Rb2AgF4 (I4/mmm) / DFT (r2SCAN) / E above hull: 4 meV per atom / cohesive energy of the solid: 3.42 eV/atom / DOS(EF): 0.13 per eV per atom / bare linear specific-heat coefficient γb: 2.17 mJ/(mol K²) / D_calc: 4.43 g/cc
CoRuSe2 (P-4m2, No. 115) / r2SCAN+rVV10 / E above hull: 218 meV per atom / cohesive energy of the solid: 4.47 eV/atom / DOS(EF): 0.36 per eV per atom / bare linear specific-heat coefficient γb: 3.40 mJ/(mol K²) / D_calc: 6.94 g/cc
glassy Co74B19P7 (at.%) / DFT (r2SCAN) (remark: a learned potential made the glass) / S_vib(300 K): 3.01 k_B per atom / ZPE: 49.1 meV per atom
SrPdCuAsSb (P4/nmm, No. 129) / PBEsol+DMFT / coefficient of the T-linear term in the electronic heat capacity: 4.000 mJ/(mol K²)